Computed values

Crystal & Symmetry & Case & Theory & Remark & Result \\
\hline
IrAsTe & P213 & at 300 K & r²SCAN & - & frequency at 50% cumulative lattice thermal conductivity for 100 nm grains 83 cm-1; frequency at 90% cumulative lattice thermal conductivity for 100 nm grains 141 cm-1 \\
Ba2Cu3P4 & Ibam & - & r2SCAN with spin–orbit coupling & The undoped crystal's own electrons and holes change the coefficient by 10 μV/K or more up to 10²¹ per cm³ at 300 K, up to 10²¹ at 600 K and up to 10²¹ at 900 K, and the second set's often at heavier doping and lower temperature too. Those values, of which some even have their sign reversed, hang on the overlap, and on giving electrons and holes the same relaxation time. r2SCAN can close a real gap. HSE06 gives these bands no gap & intrinsic σ/τ at 300 K 170 ×10¹⁸ per Ω m s; intrinsic σ/τ at 600 K 160 ×10¹⁸ per Ω m s; intrinsic σ/τ at 900 K 160 ×10¹⁸ per Ω m s \\